Computed values

crystal & symmetry & theory & result \\
\hline
Ni$_9$Co$_2$Rh & P4/mmm & DFT (r2SCAN) & volume of the conventional unit cell 131.2 Å³; number of formula units Z 1; volume per atom 10.93 Å³ \\
MgTe & R3m & mBEEF & conventional cell volume (hexagonal axes) 607.5 Å³; number of atoms in the cell 18; volume per atom 33.75 Å³ \\
Pb$_5$Hg$_7$Ag$_2$Nb$_2$S$_4$ & P3m1 & DFT (PBEsol) & conventional cell volume (20 atoms) 452.4 Å³ \\
NiCoAs$_2$ & P$\bar{3}$m1 & DFT (r2SCAN) & cell volume V (Z = 1) 55.04 Å³ \\